Crystal  Space group  Theory  MAE [meV per magnetic atom]
triclinic BaFe(BO3)2  P-1  r²SCAN with spin–orbit coupling  0.89